Sr2CaH6 (space group Pnma, No. 62) by r2SCAN → unit cell volume 495.7 Å³, number of atoms in the cell 36
Pd9AgSb2 (space group P4/mmm, No. 123) by r2SCAN → unit cell volume 191.6 Å³, number of formula units Z 1